First-principles data

Calculations on tetragonal Ti5FeZn4 intermetallic (P4/mmm, #123) with PBEsol+DMFT yield a maximum long-time d-shell magnetic moment in the paramagnetic phase of 0.363 μ_B, a highest instantaneous on-site magnetic moment of the d electrons of 1.758 μ_B and an effective mass enhancement of 1.342. Calculations on the NaCl(100) (Fm-3m)/BaS(100) (Fm-3m) heterojunction with r²SCAN+rVV10 with HSE06 band edges yield a valence band offset of NaCl with respect to BaS of -2.51 eV and a conduction band offset of NaCl with respect to BaS of 1.11 eV. With DFT (r2SCAN), we obtain for monoclinic CmIO5 (C2/c, #15) a formation energy relative to the convex hull of 24 meV atom⁻¹, an E_coh per atom of 4.22 eV/atom, a ρ_calc of 7.39 g/cm^3, a net magnetic moment of 0.00 μB per formula unit and an E_form (SOC) of -1.444 eV/atom. Calculations on tetragonal CdTl2GeS4 (I-42m, #121) with r²SCAN+rVV10 yield a density of states effective mass for electrons of 0.51 m0, a NC (300 K) of 9.1e+18 cm⁻³, an energy separation between the two lowest conduction bands of 1.41 eV, an effective hole mass of 0.72 m0, an effective hole mass for density of states calculations of 1.1 m0 and a valence band effective density of states Nv at 300 K of 2.7e+19 cm⁻³. Calculations on monoclinic CoNb2O6 (cobalt niobium oxide) (C2/m, #12) with hybrid DFT (HSE06) yield a maximum absolute site-projected moment within Co spheres of 2.61 μ_B. With DFT (r2SCAN), we obtain for orthorhombic K4Zn2SnGe (potassium zinc tin germanide) (Amm2, #38) a splitting of the top two valence bands of 0.65 eV. With DFT (r2SCAN), we obtain for monoclinic K3HgF7 (potassium mercury fluoride) (Cm, #8) a density of states effective mass for electrons of 18 m0, a NC (300 K) of 2e+21 cm⁻³, an energy separation to the next conduction band of the same spin of 0.02 eV, an energy distance to the bottom of the conduction band of opposite spin of 4.17 eV, an effective hole mass of 14 m0 and an effective hole mass for density of states calculations of 6.3 m0. With r²SCAN+U, we obtain for Cs3Cd2MnF9 (P-3m1) a ΔHf of -2.84 eV/atom. Calculations on monolayer arsenene on 1T-TaSe2 with r²SCAN+rVV10 yield a Wad (unrelaxed) of 0.288 J/m2, an equilibrium interlayer distance deq of 3.28 Å and a contact work function of 4.84 eV. Calculations on monoclinic Fr3Rb2O8 (C2/m, #12) with hybrid DFT (HSE06) yield a maximum absolute site-projected moment within O spheres of 0.32 μ_B. Calculations on orthorhombic Ca2ZnAs2 (calcium zinc arsenide) (Ibam, #72) with DFT (r2SCAN) yield a stiffness matrix element C44 of 31.4 GPa, a stiffness matrix element C55 of 39.5 GPa and a stiffness matrix element C66 of 33.9 GPa. With DFT (r2SCAN), we obtain for orthorhombic La2Ag3Al5 intermetallic (Ibam, #72) a G of 43.0 GPa, a Young's modulus E of 110 GPa, a lateral contraction ratio ν of 0.27, a ρ_calc of 5.77 g/cm^3, a bulk modulus of 81.0 GPa and a universal elastic anisotropy index of 0.48.